DFT results

ZnSc2O4 in Fd-3m | r2SCAN | vibrational entropy at 50 K: 4.9 J/(mol K) | vibrational entropy at 100 K: 23.8 J/(mol K) | vibrational entropy at 200 K: 74.9 J/(mol K) | vibrational entropy at 298 K: 123.2 J/(mol K) | vibrational entropy at 600 K: 228.9 J/(mol K) | vibrational entropy at 1000 K: 314.3 J/(mol K)
argentic fluoride (AgF2) in Pbcn | r2SCAN+rVV10 | vibrational entropy at 50 K: 9.9 J/(mol K) | vibrational entropy at 100 K: 29.1 J/(mol K) | vibrational entropy at 200 K: 63.3 J/(mol K) | vibrational entropy at 298 K: 88.5 J/(mol K) | vibrational entropy at 600 K: 137.7 J/(mol K) | vibrational entropy at 1000 K: 175.2 J/(mol K)
Mg₂Pd₃Si in Cmmm | r2SCAN | convex hull distance ΔE_hull: 35 meV per atom | cohesive energy: 4.06 eV/atom | total DOS at the Fermi energy: 0.34 per eV per atom | band-structure Sommerfeld coefficient γ_band: 4.86 mJ/(mol K²) | density: 7.29 g/cm3
Zr₂CrAg in P4/mmm | PBEsol+DMFT | Sommerfeld coefficient: 12.596 mJ/(mol K²)
Y₄RuGa₁₂ in Im3̄m, temperature: 1530, phases: both | r2SCAN | crystal-to-liquid enthalpy change ΔH at 1530 K by ab initio MD: 369 kJ/mol | DFT-MD volume difference at 1530 K (melt minus crystal, relative to the crystal): 8.8 % | AIMD melt density at 1530 K: 5.72 g/cm3 | average atomic diffusion coefficient in the melt at 1530 K from ab initio molecular dynamics: 2.8 10⁻⁵ cm²/s | electronic density of states at the Fermi level of the liquid at 1530 K from ab initio molecular dynamics: 0.50 per eV and atom | AIMD crystal volume at 1530 K: 20.29 Å^3/atom
MgIr₇ in Fm3̄m | r2SCAN | convex hull distance ΔE_hull: 0.0 meV per atom | cohesive energy: 6.60 eV/atom | total DOS at the Fermi energy: 0.73 per eV per atom | band-structure Sommerfeld coefficient γ_band: 13.84 mJ/(mol K²) | density: 19.95 g/cm3 | energy of formation including the spin-orbit interaction: -0.162 eV/atom
TaVCo₃Cu in R3m | PBEsol+DMFT | Sommerfeld coefficient: 27.162 mJ/(mol K²)
TaW₂Cr in Imm2 | PBEsol+DMFT | Sommerfeld coefficient: 4.340 mJ/(mol K²)
K₂ScRuO₆ in Fm3̄m | PBEsol+DMFT | Sommerfeld coefficient: 12.58 mJ/(mol K²)
Ho₄NiB₁₄ in P4/mnc | r2SCAN | convex hull distance ΔE_hull: 0.0 meV per atom | total DOS at the Fermi energy: 0.12 per eV per atom | band-structure Sommerfeld coefficient γ_band: 5.5 mJ/(mol K²) | density: 7.49 g/cm3
UPd₂Si₂ in I4/mmm | r2SCAN | convex hull distance ΔE_hull: 0.0 meV per atom | cohesive energy: 5.34 eV/atom | total DOS at the Fermi energy: 0.66 per eV per atom | band-structure Sommerfeld coefficient γ_band: 7.75 mJ/(mol K²) | density: 9.79 g/cm3 | energy of formation including the spin-orbit interaction: -0.739 eV/atom [experiment: Sommerfeld coefficient 30 mJ/(mol K²) (ThCr2Si2 type, approximate, specific heat)]
CeNi2As2 in I4/mmm | r2SCAN | convex hull distance ΔE_hull: 38 meV per atom | cohesive energy: 4.67 eV/atom | total DOS at the Fermi energy: 0.39 per eV per atom | band-structure Sommerfeld coefficient γ_band: 4.55 mJ/(mol K²) | density: 8.09 g/cm3
Co3PdNi4 in C2/m | PBEsol+DMFT | Sommerfeld coefficient: 182.24 mJ/(mol K²)
Co₀.₆₈Ta₀.₂W₀.₁₂ amorphous alloy | r2SCAN (remark: a learned potential made the glass; some cells are partly ordered) | phonon contribution to the entropy at room temperature: 3.98 k_B per atom | zero-point energy: 32.3 meV per atom
Rh2Co3Ru in P-1 | PBEsol+DMFT | Sommerfeld coefficient: 51.894 mJ/(mol K²)
LiAuAl in P63/mmc | r2SCAN | convex hull distance ΔE_hull: 0.0 meV per atom | cohesive energy: 3.41 eV/atom | total DOS at the Fermi energy: 0.27 per eV per atom | band-structure Sommerfeld coefficient γ_band: 1.86 mJ/(mol K²) | density: 8.15 g/cm3 | energy of formation including the spin-orbit interaction: -0.564 eV/atom